DFT results

MACE-MPA-0 (machine-learned potential) gives Y2Si2O7 (P21/m) a cell volume of 293.5 Å³ and a number of formula units Z of 2. DFT (PBEsol) predicts that O8VW3 (No. 12) has a unit cell volume of 256.3 Å³ and a number of atoms in the cell of 24.